First-principles data

## AuCu2GaTe4 [#38]
MACE-MPA-0 (machine-learned potential) results
conventional cell volume: 456.6 Å³
number of atoms in the cell: 16
volume per atom: 28.54 Å³